Computed values

At the r2SCAN level, monoclinic Ba₂MnN₅Si (No. 9) shows a magnetic moment of 0.00 μB per formula unit.
According to r2SCAN, orthorhombic CsFeO₄Si (No. 44) has a magnetic moment of 0.00 μB per formula unit.
At the PBEsol level, cubic FeW₃ (No. 225) (remark: another spin order may be lower) shows a magnetic moment of 1.83 μB per formula unit.
At the BEEF-vdW level, tetragonal Al₃Co₆Hf₂Mo (No. 123) (remark: another spin order may be lower) shows a magnetic moment of 4.56 μB per formula unit.
At the r²SCAN+U level, orthorhombic F₅MnRbTl (No. 47) shows a magnetic moment of 0.00 μB per formula unit.
According to PBEsol, tetragonal BaIrMgO₄ (No. 107) (remark: another spin order may be lower) has a magnetic moment of 0.86 μB per formula unit.
According to r²SCAN+U, orthorhombic F₃Mo (No. 65) has a magnetic moment of 0.00 μB per formula unit.
At the r2SCAN level, monoclinic Al₂Ni₅Pd₆Pt₃ (No. 5) (remark: doubtful; another spin order may be lower) shows a magnetic moment of 5.08 μB per formula unit.
According to r2SCAN, rhombohedral Co₃Ta (No. 166) has a magnetic moment of 1.87 μB per formula unit.
At the WC level, tetragonal Ni₃Rh₂ (No. 139) shows a magnetic moment of 1.93 μB per formula unit.
At the r2SCAN level, tetragonal AlMgMn₂Ni₄ (No. 141) shows a magnetic moment of 10.21 μB per formula unit.
At the r2SCAN level, Dy2CoTcO6 (P21/c) (remark: 4f moments left out) shows a magnetic moment of 0.00 μB per formula unit.
According to PBE, orthorhombic C₄Mn₃Mo₂V (No. 38) has a magnetic moment of 0.00 μB per formula unit.
According to r2SCAN, monoclinic Ge₃KSn₂ (No. 12) has a magnetic moment of 0.00 μB per formula unit.
According to WC, hexagonal Cu₃Fe₂Ge (No. 194) (remark: another spin order may be lower) has a magnetic moment of 5.03 μB per formula unit.
At the r2SCAN level, tetragonal F₄Mn₃O₂ (No. 136) (remark: other calculations of this phase find no net moment) shows a magnetic moment of 13.00 μB per formula unit.
At the r²SCAN+U level, monoclinic KCoPO₄·H₂O (No. 7) shows a magnetic moment of 0.00 μB per formula unit.
According to r2SCAN, Ba2PdO3 (Immm) has a magnetic moment of 0.00 μB per formula unit.
At the r2SCAN level, hexagonal B₁₈ScTi₈ (No. 191) shows a magnetic moment of 0.00 μB per formula unit.
According to optB88-vdW, tetragonal Mn₃NPt (No. 115) has a magnetic moment of 0.00 μB per formula unit.
At the r²SCAN+rVV10 level, orthorhombic Bi₃ClINaO₃S (No. 51) shows a magnetic moment of 0.00 μB per formula unit.
At the r²SCAN+D4 level, SbSeCl (P321) shows a magnetic moment of 0.00 μB per formula unit.
According to r²SCAN+D3(BJ), monoclinic S₈Sn₂TiV (No. 10) (remark: another spin order may be lower) has a magnetic moment of 1.02 μB per formula unit.
According to r2SCAN, monoclinic NiSe₄V₂ (No. 12) has a magnetic moment of 0.00 μB per formula unit.
At the r²SCAN+rVV10 level, trigonal S₆ScTa₂ (No. 162) shows a magnetic moment of 1.0 μB per formula unit.
At the r²SCAN+rVV10 level, hexagonal Co₆IrPt (No. 187) shows a magnetic moment of 12.53 μB per formula unit.
At the r²SCAN+rVV10 level, Li2MnSnS4 (Pc) (remark: other calculations of this phase find no net moment) shows a magnetic moment of 5.00 μB per formula unit.
At the r2SCAN level, orthorhombic O₅Sc₂Zr (No. 63) shows a magnetic moment of 0.00 μB per formula unit.
According to r2SCAN, Sr6HfO8 (Fm-3m) has a magnetic moment of 0.00 μB per formula unit.
At the r2SCAN level, tetragonal BC₂CsO₆ (No. 122) shows a magnetic moment of 0.00 μB per formula unit.
At the r2SCAN level, trigonal AlHfMg (No. 162) shows a magnetic moment of 0.00 μB per formula unit.
At the PBEsol+SOC level, tetragonal CoMn₂Zn (No. 99) shows a magnetic moment of 6.68 μB per formula unit.